Calculated properties

SiO₂(110) [I4̄2d]/CdF₂(111) interface | r2SCAN+rVV10 with HSE06 band edges | valence band lineup (SiO₂ measured from CdF₂) 0.77 eV | conduction band lineup (SiO₂ measured from CdF₂) 3.37 eV
GaSb(100)/InAs(100) interface, lattice match 3 | r2SCAN+rVV10 with dielectric-dependent hybrid r2SCAN band edges | valence band lineup (GaSb measured from InAs) 0.58 eV; vs experiment: the interface of GaSb with InAs: valence band offset 0.51 eV (GaSb's edge is the higher, (001) face)
P42/mnm TiO2(110) on P63/mmc MoSe2(0001) | r2SCAN+rVV10 with HSE06 band edges | valence band lineup (TiO₂ measured from MoSe₂) -2.45 eV | conduction band lineup (TiO₂ measured from MoSe₂) -0.482 eV
AgAlS₂(110)/ZnGeP₂(110) interface, lattice match 2 | DFT-HSE06 (remark: this method missed its lab check) | valence band lineup (AgAlS₂ measured from ZnGeP₂) -1.11 eV | conduction band lineup (AgAlS₂ measured from ZnGeP₂) 0.21 eV